First-principles data

At the r2SCAN+SOC level, the Pt-Sn-Pb compound Pt6SnPb5 (space group R32) shows a formation energy per atom of -0.28 eV/atom.
According to r2SCAN+rVV10, La5PS4 (space group I4/mmm) has a formation energy per atom of -2.36 eV/atom.